{"formula": "Mg3Ir4Ga4", "sg": "Immm", "xc": "DFT (r2SCAN)", "Re(ε) at 633 nm": 0.06, "ε″(633 nm)": 20}
{"formula": "Zr6C4Sb", "sg": "Cmcm", "xc": "DFT (r2SCAN)", "Re(ε) at 633 nm": 7.0, "ε″(633 nm)": 15}
{"formula": "Zr6IrSn2", "sg": "P-62m", "xc": "DFT (r2SCAN)", "Re(ε) at 633 nm": -0.40, "ε″(633 nm)": 20}
{"formula": "CaAu3Sb2", "sg": "Immm", "xc": "DFT (r2SCAN)", "Re(ε) at 633 nm": -7.3, "ε″(633 nm)": 28}
{"formula": "HfRh4In3", "sg": "I4/mmm", "xc": "DFT (r2SCAN)", "Re(ε) at 633 nm": 7.3, "ε″(633 nm)": 22}
{"formula": "TbCo2Ge2", "sg": "I4/mmm", "xc": "DFT (r2SCAN)", "Re(ε) at 633 nm": 2.3, "ε″(633 nm)": 14}
{"formula": "Zr4NbN4", "sg": "I4/m", "xc": "DFT (r2SCAN)", "Re(ε) at 633 nm": -4.4, "ε″(633 nm)": 22}
{"formula": "La4CBi2", "sg": "I4/mmm", "xc": "r2SCAN+rVV10", "Re(ε) at 633 nm": 9.5, "ε″(633 nm)": 9.1}
{"formula": "ScMgCo", "sg": "I4mm", "xc": "DFT (r2SCAN)", "Re(ε) at 633 nm": 1.8, "ε″(633 nm)": 19}
{"formula": "Ca2MgPt4Sb3", "sg": "P-4m2", "xc": "DFT (r2SCAN)", "Re(ε) at 633 nm": -3.2, "ε″(633 nm)": 9.9}
{"formula": "Mo3S4", "sg": "R-3", "xc": "DFT (r2SCAN)", "Re(ε) at 633 nm": 11, "ε″(633 nm)": 13}
{"formula": "In3SeS3", "sg": "I-43m", "xc": "DFT (r2SCAN)", "Re(ε) at 633 nm": 6.5, "ε″(633 nm)": 0.71}
{"formula": "Sr2Ga3Al", "sg": "Fmmm", "xc": "DFT (r2SCAN)", "Re(ε) at 633 nm": -3.1, "ε″(633 nm)": 13}
{"formula": "Ti4AuGeN2", "sg": "P-6m2", "xc": "DFT (r2SCAN)", "Re(ε) at 633 nm": 1.2, "ε″(633 nm)": 19}
{"formula": "CoNbTe5", "sg": "Cmcm", "xc": "r2SCAN+rVV10", "Re(ε) at 633 nm": 6.7, "ε″(633 nm)": 16}
{"formula": "NbRhPdCu", "sg": "I-4m2", "xc": "DFT (r2SCAN)", "Re(ε) at 633 nm": 7.3, "ε″(633 nm)": 33}